Simulation summary

We ran MS-B86bl on HfTi5C3N3 (space group No. 99) and found that its volume of the unit cell is 123.9 Å³, its number of formula units Z is 1 and its volume per atom is 10.32 Å³.